Crystal; Symmetry; Case; Theory; Remark; Result
elpasolite K2NaCrF6; -; -; r2SCAN+U and HSE06; has imaginary modes; highest polar longitudinal frequency 615 cm-1
D019 MoIr3; -; Ir diffusion via vacancies, path: the easiest that leads in all three directions; r2SCAN on a learned potential's paths; -; migration barrier in all three directions 3.29 eV
Bi12GeO20(100)/SiC(100) (F-43m) stack; -; -; r2SCAN+rVV10; -; shortest distance across 1.58 Å
strontium indium germanide Sr5InGe2; Fmmm, No. 69; Ge_In^{×}, pure-element reservoirs, 32-atom supercell; HSE06 hybrid DFT; doubtful: it includes the strain energy of another functional's geometry; defect formation energy -0.45 eV
YCo2SiP; I4mm, No. 107; Ni_Co, site fraction 1/10; GGA-PBEsol; -; "lattice constant a 3.810 Å; lattice constant c 9.481 Å; mean distance from the doped site to its 4 nearest neighbours 2.261 Å; change in volume per atom 0.542 %"
chromium tantalum oxide CrTaO5; Pnma, No. 62; -; r2SCAN+U; -; energy of formation -2.42 eV/atom
Fe5Ni6Sn intermetallic; C2/m, No. 12; -; MACE-MPA-0 (machine-learned potential); -; volume 12.0 Å³/atom
mercury zinc selenide HgZnSe2; P-4m2, No. 115; -; r2SCAN and r2SCAN+rVV10; -; "electronic permittivity 9.16; ionic permittivity 8.28; refractive index 3.03; birefringence 0.081; reflectance below the gap 0.253; electronic polarisability 17.8 Å³ per formula unit"
rubidium potassium rhenium oxide Rb3KRe2O9; P63/mmc, No. 194; -; r2SCAN meta-GGA; -; volume 17.7 Å³/atom
PtPb2 intermetallic; Fm-3m, No. 225; -; rMS-RPBEl; -; "density of states within about 0.2 eV of the Fermi level 0.468 states/eV per atom; mean Fermi velocity 8.916 10⁵ m/s"
Ni4Zn; I4/m; -; r2SCAN meta-GGA; metallic, and in good metals electrons carry most of the heat; "bulk over shear modulus 2.30; longitudinal sound speed 5.81 km/s; transverse sound speed 3.05 km/s; mean sound speed 3.41 km/s; Debye temperature 458 K; minimum lattice thermal conductivity 1.3 W/(m K)"
vanadium sulfide V3S4; P63/m, No. 176; (10-10) facet, V termination above S; r2SCAN meta-GGA; -; work function 4.10 eV
Cs2SnCl3Br; I4mm, No. 107; -; GAM; -; calculated band gap 1.77 eV
yttrium nickel cobalt oxide Y2NiCoO6; P21/c, No. 14; 300 K; r2SCAN+U; -; "lattice thermal conductivity (a) 7.2 W/(m K); lattice thermal conductivity (b) 6.9 W/(m K); lattice thermal conductivity (c) 8.0 W/(m K)"
La2Ir4Ge3P; P-4m2, No. 115; -; r2SCAN meta-GGA; -; "nearest neighbours (Ir–Ge) 2.43 Å; nearest neighbours (Ir–P) 2.43 Å; nearest neighbours (La–Ge) 3.20 Å"
alpha-Al2O3; -; Zn_Al–V_Al; PBE0; "Zn_Al–v_Al(0) can rearrange into a lower defect; Zn_Al–v_Al can rearrange into a lower defect"; transition level above valence band (0/-1) 1.82 eV
yttrium rhodium gallium silicide Y2Rh4GaSi3; P-4m2, No. 115; -; r2SCAN meta-GGA; -; "reflectance (450 nm) 48 %; reflectance (550 nm) 47 %; reflectance (633 nm) 53 %; reflectance (650 nm) 54 %"
La3NiAu3 intermetallic; R-3, No. 148; -; r2SCAN+rVV10; -; net moment 0.00 μB/atom
C10H18O6; P21/c, No. 14; -; r2SCAN+rVV10; -; "electron density of states mass 2.8 m_e; effective density of conduction states at 300 K 1.2e+20 per cm³; distance to the next conduction band 0.00 eV; hole mass 8.8 m_e; hole density of states mass 8.7 m_e; effective density of valence states at 300 K 6.4e+20 per cm³"
Sr3Au2In9 intermetallic; Immm, No. 71; -; r2SCAN meta-GGA; -; "permittivity at 633 nm (ε1) -9.0; permittivity at 633 nm (ε2) 25"
AcRhAsO; P4/nmm, No. 129; -; r2SCAN meta-GGA; the magnetic order is undecided; "largest atomic moment 0.32 μB; magnetisation 0.06 T; size of the spin polarisation at Fermi level 27 %; lead of parallel spins over the best other order 0.0 meV per magnetic atom"
chromium tin sulfide CrSnS3; P21/m, No. 11; -; r2SCAN+rVV10; -; states at the Fermi level 0.073 per eV per atom
SrAgBi intermetallic; P63/mmc, No. 194; -; r2SCAN+rVV10; -; "reflectance (450 nm) 55 %; reflectance (550 nm) 58 %; reflectance (633 nm) 48 %; reflectance (650 nm) 46 %"
Fe5Pt3; C2/m; -; MS-B86bl; -; "density of states within about 0.2 eV of the Fermi level 0.774 states/eV per atom; spin polarisation near the Fermi level -54.10 %; largest spin moment on one atom 2.948 μB"